Calculated properties

Cu3Au(111) on TiSi2(111) (C54 structure) by r2SCAN+rVV10 -> interfacial cleavage energy 2.62 J/m2, work of adhesion (limited to the metal's work of cohesion) 2.62 J/m2, wetting angle 53 deg, equilibrium interfacial distance d0 1.50 Å
CaY₂Cu₃ in P4/mmm by DFT-r2SCAN -> 400–700 nm absorption cross section per volume of a sphere in water in the small-particle limit 32 μm²/μm³, 700–1350 nm absorption cross section per volume of a sphere in water in the small-particle limit 6.2 μm²/μm³
Zr2Ir2Ge in C2/c by DFT-r2SCAN -> partial DOS of Zr 4d states at EF per eV and Zr atom 0.53, partial DOS of Ir 5d states at EF per eV and Ir atom 0.31, partial DOS of Ge 4s states at EF per eV and Ge atom 0.016, partial DOS of Ge 4p states at EF per eV and Ge atom 0.25
L12 Mn3Ir in Pm-3m, neutral Mn vacancy, Mn-rich by DFT-r2SCAN -> unrelaxed formation energy E_f 2.23 eV, change in net magnetisation -3.5 Bohr magnetons
LaMg₁₁Ag in C2/m by DFT-r2SCAN -> unscreened free-carrier plasma energy ħω_p 3.98 eV, minimum unscreened plasma energy over polarizations 3.24 eV, lowest plasmon frequency 10.51 eV, plasmonic quality factor −ε1/ε2 at 633 nm 1.1, fraction of incident sunlight absorbed by an opaque specimen 25 %, luminous transmittance T_lum for a 10 nm thin film 23 %
Ta₃W₂B₅ in C2/c by DFT-r2SCAN -> shear elastic modulus 218 GPa, E 534 GPa
Ti2PdAl3 in R-3m by MS1 (remark: doubtful: it includes the strain energy of another functional's geometry) -> ΔHf -0.63 eV atom⁻¹
ScFeRuSi₂ in I4̄m2 by DFT-r2SCAN -> partial DOS of Sc 3d states at EF per eV and Sc atom 0.54, partial DOS of Fe 3d states at EF per eV and Fe atom 1.10, partial DOS of Ru 4d states at EF per eV and Ru atom 0.59, partial DOS of Si 3p states at EF per eV and Si atom 0.12
RbB4CN3 in Cmcm by DFT-r2SCAN -> atomic volume 14.3 A^3/atom
CaIn2P2 in R-3m by HSE06 + SOC -> Seebeck coefficient along a at zero doping and T = 600 K -477 μV/K, Seebeck coefficient along a at zero doping and T = 900 K -366 μV/K, intrinsic Seebeck coefficient along the c axis at 600 K 386 μV/K, intrinsic Seebeck coefficient along the c axis at 900 K 320 μV/K
Rb₂KAg₃As₂ in R3̄m by DFT-HSE06 -> theoretical bandgap 1.90 eV
Rh₃CuIn₂ in P4/mmm by DFT-r2SCAN -> ε2^inter(3 eV) 11, ε2^inter(5 eV) 6.0
In₃Al₄As₄Bi₃ in R3m, at 1 gigapascals by DFT-r2SCAN -> atomic volume 28.6 A^3/atom
BaNb₂O₄ in Pbcm, N-for-O substitution, site 8e, (x, y, z) = (0.01, 0.15, 0.5), μ limit with the lowest defect E_form by r2SCAN with HSE06 band edges -> charge-state 0 formation energy (EF at the VB maximum) 1.31 eV, charge-state -1 formation energy (EF at the VB maximum) 1.35 eV
Rb2CaMgF6 in Fm-3m, at 4.5 GPa by SevenNet-0+D3(BJ) (machine-learned potential) -> lowest zone-centre optic mode frequency (negative when imaginary) 67.98 cm-1
Hf₂₅Mg₁₀.₄Sr₃.₁O₅₇.₉N₃.₇ glass by r2SCAN+rVV10 (remark: a learned potential made the glass) -> average Z*(Hf) 4.72 e, average Z*(Mg) 2.10 e, average Z*(N) -2.91 e, average Z*(O) -2.37 e, average Z*(Sr) 2.60 e
Ca₂AgGa in P4/mmm by DFT-r2SCAN -> ΔHf -0.38 eV atom⁻¹
Y3Sc2 in R-3m by SOGGA11 -> N(E) within ~0.4 eV of EF 1.731 states/eV per atom
La₂Ag₄Al₅ in Immm by DFT-r2SCAN -> density of states at the Fermi level 0.27 per eV per atom
Na₄SiO₄ in P1̄, at T = 600 K by DFT-r2SCAN -> single-grain lattice thermal conductivity κl (a axis, 100 nm grain) 1.7 W/m·K, κL ∥ b (within one 100 nm grain) 1.6 W/m·K, κL along c in a single 100 nm grain 1.7 W/m·K
Ru₂As₃P in Pm, mobile holes (h⁺) by HSE06 + SOC -> maximum S²σ/τ at 300 K for abs(S) ≥ 100 μV/K 7.7 ×10¹⁰ W/(m K² s)
TiIrRhIn in I4̄m2, +1% biaxial strain in (001), no Poisson relaxation by DFT-HSE06 -> theoretical bandgap 0.00 eV
NaGdO₂ in I4₁/amd, at T = 600 K by DFT-r2SCAN -> phononic part of the thermal conductivity 2.8 W/m·K, isotope-pure lattice thermal conductivity (LTC) 2.8 W/m·K, κL at 100 nm grain size 2.0 W/m·K, lattice thermal diffusivity (D_lat) 1.0 mm²/s, volumetric heat capacity at constant volume 2.81 MJ/(m³ K), heat-capacity-weighted anharmonic linewidth (% of frequency) 7.3
CsVCl₁₄ in C2 by r2SCAN+rVV10 -> Nv at 300 K 9.4e+20 per cm³, spacing between the uppermost valence band and the next one of like spin 0.06 eV
TaVO₄ in P2₁/c by r2SCAN+U -> density-of-states mass of conduction electrons 3.2 m₀, conduction-band effective DOS at 300 K 1.5e+20 per cm³, energy difference from the first conduction band to the next with the same spin 0.50 eV, mh* 7.0 m₀, hole DOS effective mass 9.1 m₀, Nv at 300 K 6.8e+20 per cm³
SrIn₂SnO₆, (112̄0)-oriented slab, film thickness ~11 Å, plane indexed on the ordered lattice, S replacing the outermost O atoms by HSEsol -> valence band maximum below the vacuum level 7.19 eV
CsTaPS6 in P21/c by r2SCAN+rVV10 -> hole effective mass at 4° from the a axis 1.7 m₀, hole effective mass along the b axis 6.7 m₀, mh at 4° to the (001) plane normal 8.1 m₀
CaRuRhGe₂ in I4̄m2 by DFT-r2SCAN -> partial DOS of Ca 3d states at EF per eV and Ca atom 0.36, partial DOS of Ru 4d states at EF per eV and Ru atom 0.80, partial DOS of Rh 4d states at EF per eV and Rh atom 0.33, partial DOS of Ge 4s states at EF per eV and Ge atom 0.066, partial DOS of Ge 4p states at EF per eV and Ge atom 0.25
La₈P₃NSe₄ in R3̄m by r2SCAN+rVV10 -> average volume of lanthanum atoms by Bader partitioning 22.6 Å3, average volume of phosphorus atoms by Bader partitioning 30.9 Å3, average volume of nitrogen atoms by Bader partitioning 20.4 Å3, average volume of selenium atoms by Bader partitioning 33.2 Å3
CuMgVO₄ in Cmcm by DFT-r2SCAN -> thermal pressure slope ∂Pth/∂T along a at 300 K 3.9 MPa/K, b-axis thermal pressure coefficient at 300 K 5.4 MPa/K, ∂Pc/∂T at constant strain at 300 K 5.4 MPa/K
ZnAg₃Zr₄Bi₄ in I4mm, in the unit cell of Mg₃ZnZr₄Bi₄ by PET-OMat-S (machine-learned potential) (remark: without LO-TO splitting) -> highest Γ-point phonon frequency 198 cm-1
BaSrYBiO6 in P222 by DFT-r2SCAN -> D_calc 6.66 g cm⁻³